First-principles data

r2SCAN+rVV10 gives ordered PrB2O4I0.5Cl0.5 (space group P1) a formation energy of -2.85 eV/atom.
DFT (r2SCAN) gives ScYP2 (space group R-3m) a formation energy of -1.76 eV/atom.
DFT (r2SCAN) predicts that ZrHfO (space group P2_1/c) has a formation energy of -1.92 eV/atom.
DFT (r2SCAN) predicts that Cd2PI (space group I-42d) has a formation energy of -0.40 eV/atom.